Q: What does r²SCAN give for tetragonal As2Au2La (space group I4/mmm, #139)?
A: The plasma frequency is 4.61 eV, the rms Fermi velocity is 6.48 ×10⁵ m/s, the resistivity times mean free path is 15.9 ×10⁻¹⁶ Ω m², the lowest plasma frequency is 2.95 eV, the highest plasma frequency is 6.80 eV and the resistivity times mean free path along best axis is 7.76 ×10⁻¹⁶ Ω m².

Q: What does r²SCAN give for rhombohedral Al3La2Li (space group R-3m, #166)?
A: The plasma frequency is 4.12 eV, the rms Fermi velocity is 5.42 ×10⁵ m/s, the resistivity times mean free path is 16.9 ×10⁻¹⁶ Ω m², the lowest plasma frequency is 2.91 eV, the highest plasma frequency is 4.60 eV and the resistivity times mean free path along best axis is 14.2 ×10⁻¹⁶ Ω m².